Computed values

Q: What does r2SCAN+U give for monoclinic Cs2NpF7 (cesium neptunium fluoride) [C2/c]?
A: The energy above the ground-state hull is 0.0 meV atom⁻¹ and the volumetric mass density is 5.69 g/cc.

Q: What does DFT (r2SCAN) give for trigonal PaTi2O6 (protactinium titanium oxide) [P-31m]?
A: The energy above the ground-state hull is 14 meV atom⁻¹, the E_coh is 7.14 eV atom⁻¹, the volumetric mass density is 6.49 g/cc and the ΔHf (incl. SOC) is -3.513 eV atom⁻¹.